Calculated properties

tetragonal Ta5Ge3(211) on a fcc copper(100) substrate, coincidence cell 2 | r2SCAN+rVV10 | W_sep: 3.42 J m-2 | minimum interfacial distance: 2.34 Å | ΔΦ (Ta5Ge3 relative to Cu): -0.131 eV